First-principles data

Compound, Symmetry, Case, Functional, Remark, Result
a-Al0.49Si0.32Hf0.19O1.28N0.32, -, -, r2SCAN, a learned potential made the glass, static dielectric constant 10.231
Cs2MnV2O6Br2, No. 35, -, r2SCAN+U, -, K/μ 2.60; P-wave velocity VP 3.23 km s⁻¹; sound velocity vT (shear mode) 1.63 km s⁻¹; mean acoustic wave velocity 1.83 km s⁻¹; Debye temperature (ΘD) 193 K; minimum lattice thermal conductivity 0.46 W/m-K
Pd2Au6Al, No. 12, -, r2SCAN, -, real part of the dielectric constant at a wavelength of 633 nm -8.2; absorptive part ε2 of the complex permittivity for 633 nm light 9.1
PbCd3S4, No. 6, +2.25% biaxial strain in the (001) plane, HSE06, -, average volume per atom 28.0 Å³/atom
AlSiP, No. 160, -, r2SCAN, -, temperature derivative of the valence band maximum energy at 300 K without thermal expansion 0.17 meV/K; zero-point renormalization of the valence band maximum at fixed lattice parameters 50 meV; phonon-induced shift of the valence band top at T = 300 K in a fixed cell 82 meV
Ta4ZnSi, No. 97, -, r2SCAN, -, unscreened Drude plasma energy 3.94 eV; lowest of the three principal unscreened plasma energies 3.28 eV; lowest plasmon excitation energy 20.32 eV; solar absorptance of an opaque sample 45 %; VLT (10 nm film) 21 %; width of the energy range where the principal components of Re ε differ in sign 0.00 eV
Sr2SnO4, Cmce, "interstitial Sn, in the growth that favours it most", r2SCAN with HSE06 band edges, further charges may be stable, ΔEf(q = +4) with the Fermi energy at the VBM -6.08 eV; ΔEf(q = +3) with the Fermi energy at the VBM -3.27 eV; ΔEf(q = +2) with the Fermi energy at the VBM -1.29 eV; ΔEf(q = 0) with the Fermi energy at the VBM 5.91 eV
NaPrTe2, Fd-3m, "I on Te's site, in the growth that favours it most", r2SCAN+rVV10 with HSE06 band edges, -, E_form (EF at midgap) -0.23 eV